Computed values

Task: estimate the HSE06 result for SrIn2 intermetallic (I41/amd, No. 141).
Answer: unit cell volume 391.7 Å³, number of formula units Z 4 and volume per atom 32.64 Å³

Task: estimate the optB88-vdW result for BaSb2O4 (R-3m).
Answer: unit cell volume (hexagonal axes) 430.7 Å³ and number of atoms in the cell 21

Q: What does PET-OMat-S (machine-learned potential) give for Ag5Al3 (P4/mmm) (remark: doubtful: it relaxed to a cell whose proportions differ from the given one's by over 8%)?
A: The unit cell volume (Z = 1) is 135.4 Å³.

Task: estimate the PBEsol result for PbSnTeSe (P4/mmm).
Answer: unit cell volume 119.7 Å³ and number of atoms in the cell 4

Task: estimate the HSE06 result for MgScYAl intermetallic (F-43m, No. 216).
Answer: unit cell volume (Z = 4) 362.9 Å³

Task: estimate the r2SCAN result for gadolinium oxide (Gd4O5) (C2/m, No. 12).
Answer: unit cell volume 598.0 Å³ and number of atoms in the cell 36

Q: What does LAK give for rock-salt CrN (Fm-3m)?
A: The unit cell volume (8 atoms) is 73.60 Å³.

Task: estimate the HSE06 result for NbSi2 (Cmcm).
Answer: unit cell volume (Z = 4) 177.8 Å³

Q: What does r2SCAN give for Mo7Re4RuAl2 intermetallic (P4/mmm, No. 123)?
A: The unit cell volume is 209.6 Å³, the number of formula units Z is 1 and the volume per atom is 14.97 Å³.

Q: What does PET-OMAD-S (machine-learned potential) give for gold gallium sulfide (AuGaS2) (Cc, No. 9)?
A: The unit cell volume (16 atoms) is 334.8 Å³.

Task: estimate the PET-OMAD-S (machine-learned potential) result for SiZrN2 (P4/mmm, No. 123).
Answer: unit cell volume 44.22 Å³ and number of formula units Z 1

Q: What does MACE-MPA-0 (machine-learned potential) give for Cs4CdZnSn2 intermetallic (C2/m, No. 12)?
A: The unit cell volume is 724.6 Å³ and the number of atoms in the cell is 16.